[r²SCAN] MgLaCu2Ga2 (C2/m), neutral La_Cu, 24-atom host supercell: mean outward relaxation of the nearest neighbours around the defect = 0.082 Å, greatest distance moved by any host atom = 0.258 Å